Computed values

With r2SCAN meta-GGA, we obtain for a (0 1 0)-oriented surface of Bi₂CuS₅Sn in Cmc2₁, No. 36 (top layer S, then Bi) a workfunction of 4.30 eV.
Calculations on AgAuO₂ in P2₁/c, No. 14 with r2SCAN meta-GGA yield a minimum Au–O interatomic distance of 2.01 Å and a minimum Ag–O interatomic distance of 2.15 Å.
With r2SCAN+rVV10, we obtain for barium(110) on a Si-terminated cobalt monosilicide (111) substrate an interface distance d_int of 1.64 Å.
With r2SCAN meta-GGA, we obtain for K2W2O7 in P21/c (remark: without LO-TO splitting) a highest-frequency Γ mode without LO–TO splitting of 918 cm-1.
With r2SCAN+rVV10, we obtain for 2H-NbSe₂ in P6₃/mmc, No. 194 a Nb local moment of 0.53 Bohr magnetons.
Calculations on IrSiTi in Pnma, No. 62 with r2SCAN meta-GGA yield a vibrational Helmholtz free energy at 50 K of 43 meV/atom, a vibrational Helmholtz free energy at 100 K of 41 meV/atom, a vibrational Helmholtz free energy at 200 K of 27 meV/atom, a vibrational Helmholtz free energy at 298 K of 3 meV/atom, a vibrational Helmholtz free energy at 600 K of -110 meV/atom and a vibrational Helmholtz free energy at 1000 K of -318 meV/atom.
With HISS, we obtain for RuPb2 in I4/mcm an atomic volume of 21.1 A^3/atom.
With r2SCAN meta-GGA, we obtain for Mg₂SSe₃Zn₂ in P3m1, No. 156 (+2% uniaxial deformation along [112̄0]) an energy relative to the unstrained structure of 1.760 meV/atom and a σ (uniaxial, tension positive) of 1.178 GPa.
With PET-OMat-S (machine-learned potential), we obtain for Fe2CoGa in F-43m a lowest zone-center optical phonon frequency (negative if imaginary) of 205.4 cm-1.
With r2SCAN + SOC, we obtain for BaCsLiO₇P₂ in P2₁/c, No. 14 an energy separation of the spin-split valence bands of 0.00 meV, an α (VB spin splitting) of 0.00 eV Å, a magnitude of the conduction-band spin splitting of 0.00 meV and a k-linear conduction-band spin-splitting coefficient of 0.00 eV Å.
Calculations on B₂C₂Mg in Pnnm, No. 58 with DFT-LDA yield an atomic volume of 8.9 A^3/atom.
Calculations on Ta incorporated on the Si sublattice (Ta_Si) in zinc-blende CSi with r2SCAN with HSE06 band edges (remark: further charges may be stable) yield a (0/1+) charge transition level below the CBM of 0.04 eV.